Within PBEsol, HfWSi (F-43m) is found to have a volume of the unit cell (12 atoms) of 229.0 Å³.

Within r²SCAN, Cs2FeCrS4 (Imm2) is found to have a unit cell volume (16 atoms) of 507.0 Å³.

Within r²SCAN, FrScTe2 (C2/c) is found to have a unit cell volume of 2936 Å³ and a number of atoms in the cell of 64.

HfTiGeSiO8 (Pm) was studied in MACE-MPA-0 (machine-learned potential), where its conventional cell volume (12 atoms) equals 122.7 Å³.

tin disulfide (I-42d) was studied in PBEsol, where its unit cell volume (12 atoms) equals 330.4 Å³ and its volume per atom equals 27.54 Å³.

Within r²SCAN, MgSc (Pm-3m) is found to have a unit-cell volume (Z = 1) of 46.55 Å³ and a volume per atom of 23.28 Å³.

Within HSE06, MgYScPt2 (F222) is found to have a cell volume (Z = 4) of 416.4 Å³.

Al2TeSe (R3m) was studied in r2SCAN+rVV10, where its volume of the unit cell (hexagonal axes) equals 337.6 Å³ and its number of atoms in the cell equals 12.

FePt3Ni8 (P2/m) was studied in PBEsol, where its cell volume V equals 140.8 Å³ and its number of atoms in the cell equals 12.

Within r²SCAN, La5Nb3N10 (P4mm) is found to have a volume of the conventional unit cell (18 atoms) of 277.6 Å³.

IrMoO5 (Amm2) was studied in PBEsol, where its volume of the unit cell equals 180.0 Å³ and its number of atoms in the cell equals 14.

lithium yttrium molybdate (P-1) was studied in r²SCAN, where its volume of the unit cell equals 311.0 Å³ and its number of atoms in the cell equals 24.

Within PBE, B2 MgAg (Pm-3m) is found to have a unit cell volume of 37.07 Å³, a number of formula units Z of 1 and a volume per atom of 18.53 Å³.

full-Heusler Ru2VSi was studied in r²SCAN, where its cell volume (16 atoms) equals 205.3 Å³.

LaIrCu (Imma) was studied in r²SCAN, where its unit-cell volume equals 220.1 Å³ and its number of formula units Z equals 4.

Within r²SCAN, MgAl2O4 (R3m) is found to have a unit cell volume (hexagonal axes, Z = 12) of 793.0 Å³.